## Ir2Cu3Zn3 (space group Pmmm)
r2SCAN results
single-crystal elastic constant C11: 316 GPa
single-crystal elastic constant C12: 72.9 GPa
single-crystal elastic constant C13: 184 GPa
single-crystal elastic constant C22: 306 GPa
single-crystal elastic constant C23: 176 GPa
single-crystal elastic constant C33: 221 GPa

## I4/mmm In(101) on Pm-3m TaIr3(100), fit 3
r²SCAN+rVV10 results
ideal work of separation (W_sep): 3.83 J m⁻²
minimum interfacial distance: 2.71 Å
ΔΦ (In relative to TaIr3): -0.971 eV

## Ra2Cu(PO4)2 (space group C2/m, No. 12)
r2SCAN results
energy above the convex hull: 0.0 meV/atom
cohesion energy: 5.43 eV/atom
volumetric mass density: 5.30 g/cm³
formation enthalpy with spin-orbit coupling: -2.631 eV/atom

## Tl3Mg2NpSe6 (space group C2/m, No. 12)
r²SCAN+rVV10 results
conduction-band effective mass at 12° from the normal to the (001) plane: 1.2 m0
electron effective mass me* along the b direction: 2.0 m0
effective electron mass at 12° to the a direction: 10 m0

## ScHf3Ir2 (space group Pmc21, No. 26)
r2SCAN results
volume-normalized absorption cross section of a small nanosphere in water (400–700 nm): 13 μm²/μm³
volume-normalized absorption cross section of a small nanosphere in water (700–1350 nm): 5.8 μm²/μm³

## PtAu3 (space group R-3m, No. 166)
r2SCAN results
net magnetic moment μ: 0.00 μ_B/atom

## CaFeSi (space group Cmme, No. 67)
r²SCAN+rVV10 results
energy above the convex hull: 63 meV/atom
cohesion energy: 4.35 eV/atom
volumetric mass density: 3.61 g/cm³

## CsPuSnCl6 (space group P312)
r²SCAN+U results
volume magnetization μ0M: 0.17 T

## CsRu2O8 (space group R-3m, No. 166)
r2SCAN results
Ru 4d projected DOS at the Fermi level (states/eV per Ru atom): 1.27
O 2p projected DOS at the Fermi level (states/eV per O atom): 0.53

## La6In5Ga (space group Cmmm, No. 65)
r2SCAN results
La 5d projected DOS at the Fermi level (states/eV per La atom): 0.56
La 4f projected DOS at the Fermi level (states/eV per La atom): 0.056
In 5s projected DOS at the Fermi level (states/eV per In atom): 0.034
In 5p projected DOS at the Fermi level (states/eV per In atom): 0.20
Ga 4s projected DOS at the Fermi level (states/eV per Ga atom): 0.035
Ga 4p projected DOS at the Fermi level (states/eV per Ga atom): 0.23

## Sr2Pt2In (space group Immm, No. 71)
r2SCAN results
perceptual lightness L*: 76
CIELAB a*: -1
CIELAB b*: 12
chroma C*: 12

## Y5Sn2Ge2 (space group Cmce, No. 64)
r2SCAN results
interband part of Im ε(ω) at a photon energy of 3 eV: 11
interband part of Im ε(ω) at a photon energy of 5 eV: 9.0

## Sc6SnP2Se3 (space group C2/m, No. 12)
r2SCAN results
closest Sc–P contact distance: 2.61 Å
closest Sc–Se contact distance: 2.70 Å
closest Sc–Sn contact distance: 2.80 Å

## B2AsP (space group I-42d)
r2SCAN results
ab-plane hole mass: 0.34 m0
mh* (∥ c): 0.34 m0

## Fe3IrP8 (space group P2/m, No. 10)
r2SCAN results
average partial charge on iron by Bader partitioning: 0.38 e
average partial charge on iridium by Bader partitioning: -0.11 e
average partial charge on phosphorus by Bader partitioning: -0.13 e

## Ba3Fe2InO9 (space group P-3m1, No. 164)
HSE06 results
calculated spin-resolved band gap (one channel): 2.77 eV

## BaMgCr2O8 (space group P-3m1, No. 164)
r2SCAN results
closest Cr–O contact distance: 1.63 Å
closest Mg–O contact distance: 2.05 Å
closest Ba–O contact distance: 2.80 Å

## Cd3Pt4Cu (space group I4/mmm, No. 139)
PBEsol results
compression modulus: 181 GPa

## InGaP2 (space group P3m1, No. 156), under biaxial strain of -0.75% in the (0001) plane
r2SCAN results
(0001) out-of-plane strain: 0.324 %

## CsCuSe (space group Pmma, No. 51)
r²SCAN, without spin-orbit coupling, at 300 K results
electron density-of-states effective mass: 0.43 m0
valence-band DOS effective mass: 3.04 m0

## SrMn2(PO4)2 (space group P-1, No. 2)
r²SCAN+U and HSE06 results
strongest infrared line wavenumber: 979 cm-1
IIR of the strongest band: 967 km/mol
total integrated IR intensity: 8250 km/mol
max. polar LO freq.: 1177 cm-1

## C20H11F2NO2 (space group P-1)
r²SCAN+rVV10 results
2p orbital population per C atom (occupied states): 2.7
band center ε_2p − E_VBM of occupied C states: -5.12 eV
1s orbital population per H atom (occupied states): 0.7
band center ε_1s − E_VBM of occupied H states: -5.91 eV
2p orbital population per O atom (occupied states): 4.3
band center ε_2p − E_VBM of occupied O states: -4.91 eV

## R-3m Sb(0001)/F-43m GaP(110) Schottky contact
r²SCAN+rVV10 with HSE06 band edges results
remark: this method failed a lab check: a barrier's change between two metals on one substrate
n-SBH: 1.25 eV
p-SBH: 0.96 eV

## Ba2ScO3 (space group Immm), +1.5% uniaxial strain along [001]
MACE-MPA-0 (machine-learned potential) results
remark: without LO-TO splitting
ω_max(Γ): 374 cm-1

## CdGa4As4S (space group R3m, No. 160)
r2SCAN results
electron effective mass in the ab plane: 0.062 m0
electron m* (∥ c): 0.078 m0

## FeAsTe (space group P21/c)
r2SCAN results
single-axis rms displacement u_rms (Fe, 0 K): 0.036 Å
single-axis rms displacement u_rms (As, 0 K): 0.036 Å
single-axis rms displacement u_rms (Te, 0 K): 0.031 Å

## Nb3Mo2Rh (space group P4/mmm, No. 123)
r2SCAN results
atomic volume: 16.5 A^3/atom

## Ba2MgSe3 (space group Pnma, No. 62)
r²SCAN and r²SCAN+rVV10 results
max. polar LO freq.: 313 cm-1

## Si3P4 (space group Fd-3m, No. 227)
r²SCAN+rVV10 results
remark: doubtful
electronic density of states near the Fermi level (within about 0.4 eV): 0.315 states/eV per atom

## RbAu(SO4)2 (space group P-1, No. 2), T = 300 K
r2SCAN results
percentage ratio of third-order to harmonic forces under classical thermal sampling: 13

## TiIrCoAl (space group F-43m), Cu substituting for Ir, 1 in 8
r²SCAN+rVV10 results
electronic density of states near the Fermi level (within about 0.4 eV): 0.353 states/eV per atom
net spin magnetization integrated over the cell: 9.92 μB
largest local magnetic moment (spin contribution): 1.399 μB

## NiRhF6 (space group R-3, No. 148)
r²SCAN+U results
Ni atomic magnetic moment μ(Ni): 1.76 μB
Rh atomic magnetic moment μ(Rh): 0.60 μB
F atomic magnetic moment μ(F): 0.07 μB